formula  symmetry  case  functional  result
TcSrO3  Pm-3m, cubic  u: 3.0, double counting: following, bands: pbesol, kelvin: 600  PBEsol+DMFT at 600 K with U = 3 eV, paramagnetic  paramagnetic DMFT band gap 0.4 eV; maximum persistent local magnetic moment along one axis in the paramagnetic state (DMFT) 2.29 Bohr magnetons; highest DMFT-calculated instantaneous local moment along the quantization axis 2.61 Bohr magnetons
Fe3MgB2  P6422, hexagonal  -  r²SCAN  Mg magnetic moment -0.07 Bohr magnetons; B magnetic moment -0.10 Bohr magnetons
SrMgAuGe2  I-4m2  -  r²SCAN  average partial charge on strontium by Bader partitioning 1.39 e; average partial charge on magnesium by Bader partitioning 1.57 e; average partial charge on gold by Bader partitioning -1.04 e; average partial charge on germanium by Bader partitioning -0.96 e
Sr4As2O  I4/mmm  F on O's site  DD-RSH-CAM  donor level (0/+) above Ev 2.07 eV; donor ionization energy (0/+) 0.00 eV